Simulation summary

a photovoltaic cell's simulation (drift-diffusion, with HSE06's gap and AMSET on r²SCAN's bands) gives As$_{4}$Cl$_{3}$ITe$_{4}$ (R3m, no. 160) (light: 520, lifetime: 1, gap: HSE06, bands: semilocal) an optical-to-electrical conversion efficiency under 520 nm laser irradiation of 36.3 %, a PV cell open circuit voltage under laser light (λ = 520 nm) of 1.04 V, an I$_{sc}$ per watt of incident laser power at 520 nm of 418 mA/W and a FF (laser, λ = 520 nm) of 83 %.